Computed values

amorphous Nb10.9Ta2.2Te18.1O68.8 | r2SCAN+rVV10 (remark: a learned potential made the glass) | vibrational entropy at 300 K: 2.63 k_B per atom | E_ZPE: 66.2 meV atom⁻¹